Calculated properties

crystal & symmetry & theory & result \\
\hline
Ra2CeOsO6 & Fm-3m, cubic & DFT-r2SCAN & minimum osmium–oxygen bond distance d_min 2.00 Å; minimum cerium–oxygen bond distance d_min 2.27 Å; minimum radium–oxygen bond distance d_min 3.02 Å \\
Ni2Pt2Zn3 & C2/m, monoclinic & DFT-r2SCAN & minimum nickel–zinc bond distance d_min 2.51 Å; minimum nickel–platinum bond distance d_min 2.58 Å; minimum platinum–zinc bond distance d_min 2.59 Å \\
Na3CdF6 & R-3, rhombohedral & DFT-r2SCAN & minimum cadmium–fluorine bond distance d_min 2.13 Å; minimum sodium–fluorine bond distance d_min 2.25 Å \\
Hf2TaIr & P4/mmm, tetragonal & DFT-r2SCAN & minimum hafnium–iridium bond distance d_min 2.83 Å; minimum hafnium–tantalum bond distance d_min 2.96 Å \\
Y9Mg5Ni4 & P4/mmm & DFT-r2SCAN & minimum yttrium–nickel bond distance d_min 2.75 Å; NN Mg–Mg separation 3.12 Å; minimum yttrium–magnesium bond distance d_min 3.30 Å \\
Na3Dy2TmTe6 & C2/m & r²SCAN+rVV10 & minimum thulium–tellurium bond distance d_min 3.05 Å; minimum dysprosium–tellurium bond distance d_min 3.07 Å; minimum sodium–tellurium bond distance d_min 3.20 Å \\
Mg2ScO2(PO4) & C2/c, monoclinic & DFT-r2SCAN & minimum phosphorus–oxygen bond distance d_min 1.53 Å; minimum magnesium–oxygen bond distance d_min 2.00 Å; minimum scandium–oxygen bond distance d_min 2.03 Å \\
Zr2NiPt9 & P4/mmm, tetragonal & DFT-r2SCAN & minimum nickel–platinum bond distance d_min 2.76 Å; NN Pt–Pt separation 2.76 Å; minimum zirconium–platinum bond distance d_min 2.79 Å \\
ordered BaMg0.5Zn3.5 & P-4m2, tetragonal & DFT-r2SCAN & NN Zn–Zn separation 2.59 Å; minimum magnesium–zinc bond distance d_min 2.73 Å; minimum barium–zinc bond distance d_min 3.46 Å \\
Li2UTe3 & C2/m, monoclinic & r²SCAN+rVV10 & minimum lithium–tellurium bond distance d_min 2.98 Å; minimum uranium–tellurium bond distance d_min 3.04 Å \\
CaCu6Si2 & P4/mmm & DFT-r2SCAN & minimum copper–silicon bond distance d_min 2.36 Å; NN Cu–Cu separation 2.49 Å; minimum calcium–silicon bond distance d_min 3.12 Å \\
Hf2Zr3Ga3 & P63/mcm, hexagonal & DFT-r2SCAN & minimum zirconium–gallium bond distance d_min 2.76 Å; minimum hafnium–gallium bond distance d_min 2.86 Å \\